La3RuZn2 (P4/mmm); BEEF-vdW; unit cell volume 155.2 Å³; number of formula units Z 1; volume per atom 25.87 Å³
Hf2Nb2NiPd (P4mm); r²SCAN; volume of the unit cell (6 atoms) 104.5 Å³; volume per atom 17.41 Å³
ZrCuSiAs-type AsLaOZn; r²SCAN; cell volume 152.4 Å³; number of formula units Z 2
Al₃As₂In₃PSb₃ (Cm); PBE; volume of the unit cell (Z = 2) 700.1 Å³
intermetallic VRu₈ (I4/mmm); r2SCAN+D3(BJ); volume of the unit cell 241.0 Å³; number of atoms in the cell 18
FeCl2 (C2/m); r2SCAN+U+rVV10; volume of the unit cell (Z = 2) 129.7 Å³
ScMo5 (C2/m); MACE-MPA-0 (machine-learned potential); unit-cell volume 196.6 Å³; number of formula units Z 2; volume per atom 16.38 Å³
Ca2TeSe (P4/mmm); LDA; volume of the conventional unit cell 109.6 Å³; number of formula units Z 1; volume per atom 27.39 Å³